Simulation summary

FeCoPd₂ (No. 225) by GGA-PBE (remark: another spin order may be lower) → magnetic moment 5.69 μB per formula unit
Fe₂MnGa (No. 71) by r²SCAN → magnetic moment 8.4 μB per formula unit
Zn3InGaN4 (P1) by r²SCAN → magnetic moment 0.00 μB per formula unit
PdNiAuAg (No. 8) by r²SCAN (remark: another spin order may be lower) → magnetic moment 0.89 μB per formula unit